Sc2ZrCu9 (space group R-3m) / DFT (r2SCAN) / main component Vzz of the EFG tensor at Sc -0.42 ×10²¹ V/m² / asymmetry parameter of the electric field gradient at Sc 0.00 / magnitude of the Sc quadrupole coupling constant 2.23 MHz / highest nuclear quadrupole resonance frequency of scandium 0.477 MHz / main component Vzz of the EFG tensor at Zr 5.45 ×10²¹ V/m² / asymmetry parameter of the electric field gradient at Zr 0.00
GaMnSe3 (space group #62), T/K = 600 / DFT (r2SCAN) (remark: metallic, and in good metals electrons carry most of the heat; the lattice part leaves out scattering by electrons, so may be too high) / lattice thermal conductivity κL in the a direction 0.68 W/(m·K) / b-direction phonon thermal conductivity kph 2.1 W/(m·K) / κ_lat (c axis) 0.68 W/(m·K)
La2Bi2Ti3O12 (space group I4/mmm) / DFT (r2SCAN) / VB1–VB2 splitting 0.00 eV
Al2CoIr2ReTi2 (space group #115) / MACE-MPA-0 (machine-learned potential) / elastic tensor component C44 121.5 GPa / polycrystalline Poisson's ratio ν (Hill average) 0.307 / aggregate compressional wave velocity VP 5.801 km s⁻¹ / shear sound speed (polycrystalline) 3.062 km s⁻¹ / θD from the mean sound velocity 422.3 K
Cu2NiGaS4 (space group I-42m) / DFT (r2SCAN) / main component Vzz of the EFG tensor at S 5.11 ×10²¹ V/m² / asymmetry parameter of the electric field gradient at S 0.33 / magnitude of the S quadrupole coupling constant 8.57 MHz / highest nuclear quadrupole resonance frequency of sulfur 4.36 MHz
kagome-staircase manganese orthovanadate, double counting: following, bands: pbesol, kelvin: 600 / PBEsol+DMFT at 600 K with no U on the anions / magnetic-ion contribution to the states at the poorer edge of the DMFT gap (0 if there is no gap or a wide band sets it) 3 %
NpO6Sb2 (space group #12) / r2SCAN+rVV10 / total magnetic moment per atom 0.0 Bohr magnetons per atom
Li7NbO6 (space group #146), Mg at the Li position, 3a position (0, 0, 0), optimal growth conditions for forming this defect / r2SCAN with HSE06 band edges (remark: further charges may be stable; The perfect crystal gains by a distortion that a defect or a carrier set off in another calculation, so it is probably unstable at 0 K, and these numbers are for the undistorted form) / ΔEf(q = +1) with the Fermi energy at the VBM -3.44 eV / ΔEf(q = 0) with the Fermi energy at the VBM 0.60 eV
SrAl2O(BO3)2 (space group R-3c) / DFT (r2SCAN) / percentage lattice strain Δa/a at 1% volume dilatation 0.28 / axial strain εc (%) at a volume strain of 1% 0.45
HfLu2S5 (space group #12) / hybrid DFT (HSE06) / calculated Eg (direct) 2.63 eV
AgHO6P2 (space group #15) / r2SCAN+rVV10 / bulk modulus 33.3 GPa
Ca2CuGa3 (space group Cm) / DFT (r2SCAN) / volume-normalized absorption cross section of a small nanosphere in water (400–700 nm) 15 μm²/μm³ / volume-normalized absorption cross section of a small nanosphere in water (700–1350 nm) 5.4 μm²/μm³